DFT results

Formula & Symmetry & Theory & Relaxation-time-normalized electrical conductivity of the undoped crystal at 300 K [×10¹⁸ per Ω m s] & Relaxation-time-normalized electrical conductivity of the undoped crystal at 600 K [×10¹⁸ per Ω m s] & Relaxation-time-normalized electrical conductivity of the undoped crystal at 900 K [×10¹⁸ per Ω m s] \\
\hline
Sr2GaGeP & P21/m & HSE06+SOC & 0.0018 & 0.21 & 1.2 \\